First-principles data

SrHfSb2 in No. 166 by r2SCAN+rVV10 → cell volume (hexagonal axes, Z = 3) 355.8 Å³
MgCd5Zn4Sn2 in No. 139 by r²SCAN → cell volume 485.6 Å³, number of formula units Z 2
calcite-type FeBO3 by GGA-PBE → cell volume (hexagonal axes, 30 atoms) 275.1 Å³, volume per atom 9.170 Å³
Na3In2GaO6 in P-31m by GGA-PBEsol → cell volume (Z = 1) 144.0 Å³
Cd2ZnS3 in No. 156 by MACE-MPA-0 (machine-learned potential) → cell volume (Z = 1) 145.2 Å³
Cu2HgHfS3Se in Cm by vdW-DF2 → cell volume 395.1 Å³, number of atoms in the cell 16
Mo2Ru3Ir2Rh in No. 38 by optPBE-vdW → cell volume (16 atoms) 231.9 Å³
Mo6Co4Ni2C in No. 227 by GGA-PBE → cell volume 1281 Å³, number of atoms in the cell 104, volume per atom 12.32 Å³
Ba2Mn2FeCoP4 in No. 21 by r²SCAN → cell volume (Z = 2) 359.7 Å³
Sc3Ir3GaGe2 in No. 189 by r²SCAN → cell volume (Z = 1) 147.4 Å³, volume per atom 16.38 Å³
SrAuPb2Ge in I4mm by r²SCAN → cell volume 276.8 Å³, number of atoms in the cell 10
CsInZnF6 in P312 by r²SCAN → cell volume 172.7 Å³, number of formula units Z 1
YRu2Si2 in No. 139 by GGA-PBEsol → cell volume (10 atoms) 162.9 Å³, volume per atom 16.29 Å³
ordered GaAs0.25P0.75 in No. 215 by GFN1-xTB (tight binding) → cell volume 182.6 Å³, number of atoms in the cell 8, volume per atom 22.82 Å³
Cs2AsOF5 in No. 107 by vdW-DF-cx → cell volume (18 atoms) 361.3 Å³, volume per atom 20.07 Å³
L12 Pt3Sn in Pm-3m by vdW-DF-C09 → cell volume 65.20 Å³, number of formula units Z 1
Rh3Cu2 in No. 166 by MACE-MPA-0 (machine-learned potential) → cell volume (hexagonal axes, Z = 3) 202.0 Å³
Ba2B5O9Cl in No. 9 by r²SCAN → cell volume 898.3 Å³, number of atoms in the cell 68
AuGaS2 in Fdd2 by r2SCANh → cell volume 704.0 Å³, number of formula units Z 8
Ho4CSe3 in Cmmm by r²SCAN → cell volume 345.6 Å³, number of atoms in the cell 16
IrB in No. 63 by GGA-PBEsol → cell volume (8 atoms) 89.20 Å³
MgLa2InN in No. 123 by r²SCAN → cell volume 119.8 Å³, number of formula units Z 1
Y2Zn3Al in No. 8 by SG4 → cell volume (Z = 2) 234.7 Å³
ordered Ta0.5Nb0.5S2 in No. 164 by r2SCAN+rVV10 → cell volume (6 atoms) 116.8 Å³, volume per atom 19.46 Å³
IrCoRhAl4 in No. 38 by r2SCAN+rVV10 → cell volume 196.2 Å³, number of atoms in the cell 14
MgSe in Cmc21 by r²SCAN → cell volume 1229 Å³, number of formula units Z 24
In8Ga in No. 139 by MACE-MPA-0 (machine-learned potential) (remark: doubtful: it relaxed to a cell whose proportions differ from the given one's by over 8%) → cell volume (18 atoms) 472.1 Å³
Ba2CuWO6 in I4/mmm by GGA-PBEsol → cell volume 264.8 Å³, number of formula units Z 2
TiFeNi2 in No. 123 by r²SCAN → cell volume (Z = 1) 47.04 Å³
Mn3Nb8O16 in No. 53 by r²SCAN → cell volume 651.8 Å³, number of formula units Z 2, volume per atom 12.07 Å³
Cu2SnTe3 in No. 36 by MACE-MPA-0 (machine-learned potential) → cell volume (Z = 4) 708.6 Å³
ordered Ge1.5Si3.5C in No. 8 by r²SCAN → cell volume (24 atoms) 407.7 Å³